Calculated properties

Formula  Symmetry  measured  Functional  Remark  Formation energy [eV/atom]
Fe2Zn2OTe3  C222  -  optB86b-vdW  doubtful: it includes the strain energy of another functional's geometry  -0.20
HfO2  Pbcn  HfO2 (phase not stated): formation enthalpy -1110 kJ/mol  DFT-r2SCAN  -  -3.77
Na3Co2SbO6  C2/m  -  r²SCAN+U  -  -1.73
Rb4AgCl7  C2/m  -  r²SCAN+rVV10  -  -1.66
Ba2MoO5  P1  -  DFT-r2SCAN  -  -2.75
SbTe  Fm-3m  -  AM05  -  0.00
ScTaS4  P2/m  -  r²SCAN+D3(BJ)+SOC  -  -1.61
PdPt2Zn4  I4/mmm  -  DFT-r2SCAN  -  -0.54